formula & space group & system & functional & remark & E_f [eV atom⁻¹] & observed \\
\hline
Ti₂Ir₅Mn & Amm2 & - & PET-OMat-S (machine-learned potential) & - & -0.6 & - \\
Y₀.₇₃₈La₀.₂₆₂OF & P4/nmm & random solid solution & r²SCAN & - & -4.2 & - \\
RbTlHg₂Se₄ & I222 & - & r²SCAN+rVV10 & - & -0.5 & - \\
AgMn2(PO4)2 & P-1 & - & r²SCAN+U & - & -2.2 & - \\
Ga4SeS3Te2 & Cm & - & PBEsol & - & -0.5 & - \\
orthorhombic LaInO3 & Pnma & - & revTPSS & - & -2.6 & - \\
V₃MoC₄ & Imma & - & N12 & doubtful: it includes the strain energy of another functional's geometry & -0.3 & - \\
Cs₃CoFeWN₄ & P1̄ & - & r²SCAN & - & -0.3 & - \\
Nb₄N₅ & I4/m & - & r²SCAN & - & -1.3 & - \\
BaSr₂SnN & P4/mmm & - & r²SCAN-L & - & -0.7 & - \\
InHgBi2P2 & Pm & - & HSE06 & - & 0.1 & - \\
Pb₃ZnSe₃Te & Pm & - & PBEsol & - & -0.4 & - \\
SrNi10P6 & Cmce & - & r²SCAN & - & -0.7 & - \\
Mn₄AlSnC₂ & P6̄m2 & - & r²SCAN & - & 0.0 & - \\
BaSr2CaRh & P4/mmm & - & r²SCAN & - & -0.2 & - \\
MgPdAu & Cmcm & - & r²SCAN & - & -0.6 & - \\
ScPtZn & Cmcm & - & r²SCAN & - & -1.0 & - \\
TlAlO₂ & Ima2 & - & MACE-MPA-0 (machine-learned potential) & - & -2.2 & - \\
NaSnF₂I & P2₁/m & - & PET-MAD-S 1.6 (machine-learned potential) & - & -2.1 & - \\
Mg₄NbVAs₆ & Cm & - & OFR2 & doubtful: it includes the strain energy of another functional's geometry & -0.3 & - \\
Ni₈In & I4/mmm & FM ordering & PBEsol & - & 0.0 & - \\
CaLaY₂Ru & P4/mmm & - & r²SCAN & - & -0.2 & - \\
Ba₂GaSbS₅ & Pnma & - & r²SCAN+rVV10 & - & -1.5 & - \\
SrPd4Ga2 & P42/mnm & - & r²SCAN & - & -0.7 & - \\
alpha-Rh₂O₃ & - & - & r²SCAN & - & -0.9 & Rh2O3 (phase not stated): formation enthalpy -382.39 kJ/mol (298 K) \\
TmAu₂ & I4/mmm & - & HSE06, corrected for spin-orbit coupling & - & -0.9 & - \\
ZrSn₂ & Cmcm & - & r²SCAN & - & -0.4 & - \\
MgHfN₂ & R3̄m & - & RPA@r²SCAN & - & -1.6 & - \\
HgMg₄S₂Te₃ & R3m & - & r²SCAN-L & doubtful: it includes the strain energy of another functional's geometry & -1.0 & - \\
C₃₁H₄₁ClCuN₅O & P1 & - & r²SCAN+rVV10 & - & -0.1 & - \\
CdHg₂Se₃ & P3m1 & - & r²SCAN+D3(BJ) & doubtful: it includes the strain energy of another functional's geometry & -0.4 & - \\
CsCuRuF₆ & C2/c & - & r²SCAN & - & -2.2 & - \\